| Compound | Space group | Case | Functional | Remark | Result | measured |
|---|---|---|---|---|---|---|
| V3ScB8 | #191 | - | r²SCAN | - | ε1 at 633 nm -0.21; imaginary part of the dielectric constant at a wavelength of 633 nm 21 | - |
| TlCsSiSeS2 | #12 | - | r²SCAN+rVV10 | - | electron effective mass at 3° from [10−1] 0.74 m0; electron effective mass along [010] 1.1 m0; electron effective mass at 19° from [101] 2.0 m0 | - |
| Pt14PdGe | #65 | - | r²SCAN | - | imaginary dielectric function ε2 (interband only) at 3 eV 11; imaginary dielectric function ε2 (interband only) at 5 eV 5.9 | - |
| Ga2ZnPt2Sc | #164 | - | r²SCAN | - | electric field gradient Vzz at Sc -1.31 ×10²¹ V/m²; EFG asymmetry (Sc) 0.00; unsigned quadrupole coupling constant (QCC) of Sc 6.95 MHz; highest Sc NQR frequency 1.49 MHz; electric field gradient Vzz at Zn -1.17 ×10²¹ V/m²; EFG asymmetry (Zn) 0.00 | - |
| ZnBa3Se4 | #167 | - | HSE | - | computed direct band gap 2.746 eV; hole eff. mass (directional harmonic avg.) 0.553 m0 | - |
| MnMg2AsO6 | #1 | - | r²SCAN+U | - | vibrational free energy at 50 K 76 meV per atom; vibrational free energy at 100 K 76 meV per atom; vibrational free energy at 200 K 70 meV per atom; vibrational free energy at 298 K 59 meV per atom; vibrational free energy at 600 K -11 meV per atom; vibrational free energy at 1000 K -158 meV per atom | - |
| Np2La5S12 | #12 | - | r²SCAN+rVV10 | - | ΔE_hull 143 meV per atom; atomisation energy per atom 5.75 eV per atom; mass per unit volume 4.95 g/cc; formation enthalpy with spin-orbit coupling -2.182 eV per atom | - |
| AlZn4La2Si3 | #115 | - | r²SCAN | - | bulk modulus K 85 GPa | - |
| LaCuOSe (lanthanum copper oxyselenide) | #129 | Se vacancy defect (VSe) | r²SCAN with HSE06 band edges | further charges may be stable | zero-phonon transition energy for hole capture by the q = -2 defect 2.18 eV; relaxation energy for hole capture in charge state -2 0.41 eV; ⟨ħω⟩ (h⁺ capture, initial q = -2) 18 meV; lower bound on the electron–phonon coupling strength (Huang–Rhys S) for hole capture at defect charge -2 22.3; photoluminescence peak energy for radiative recombination of a valence-band hole with the defect in charge state -2 1.77 eV | - |
| W2Rh3Ir3 | Amm2 | - | r²SCAN | - | elastic modulus c11 643 GPa; elastic modulus c12 221 GPa; elastic modulus c13 222 GPa; elastic modulus c22 601 GPa; elastic modulus c23 206 GPa; elastic modulus c33 593 GPa | - |
| Ir2Ge3 | #167 | - | r²SCAN | - | L* value 74; CIELAB a* 0.00; CIELAB b* (+ yellow, − blue) 0.00 | - |
| Hf2S(0001) [P63/mmc] contact to ZnTe(110) [F-43m] | - | - | r²SCAN+rVV10 with HSE06 band edges | this method failed a lab check: a barrier's change between two metals on one substrate | electron barrier height 0.591 eV; hole barrier height 1.44 eV | - |
| tetragonal strontium chromite | - | - | r²SCAN+U | - | unscreened Drude plasma frequency ħω_p 2.47 eV; minimum unscreened ħω_p over polarizations 0.54 eV; lowest plasmon energy ħω_pl 1.08 eV; transparency window width above the plasmon energy 0.17 eV; solar absorptance of an opaque sample 75 %; T_lum (film thickness 10 nm) 78 % | - |
| Au3LaGe2 | #12 | - | r²SCAN | - | electron occupation of the 5d subshell per lanthanum atom 2.1; band center ε_5d − EF of occupied La states -2.91 eV; electron occupation of the 4f subshell per lanthanum atom 0.2; band center ε_4f − EF of occupied La states -2.08 eV; electron occupation of the 5d subshell per gold atom 9.6; band center ε_5d − EF of occupied Au states -5.05 eV | - |
| Cr7Mo | #139 | +2% (001) biaxial strain, out-of-plane dimension fixed | GGA-PBEsol | - | near-Fermi-level density of states (DOS, window half-width ≈ 0.2 eV) 0.752 states/eV per atom; strain energy 18.74 meV per atom; mean in-plane stress σ∥ (positive = tensile) 12.18 GPa | - |
| hexagonal lanthanum(III) oxide | #164 | - | optB86b-vdW | - | lattice parameter a 3.926 Å; lattice parameter c 6.081 Å | a = 3.939, c = 6.128 Å (A-type) |